[DFT-PBE] hexagonal CuAgLa [P-6m2, no. 187]: unit cell volume (Z = 1) = 69.69 Å³